DFT results

PET-OMat-S (machine-learned potential) predicts that rhombohedral Sc<sub>8</sub>ZrN<sub>6</sub> [R-3] (at a pressure of 1.5 GPa) has a mean atomic volume of 14 Å³ per atom.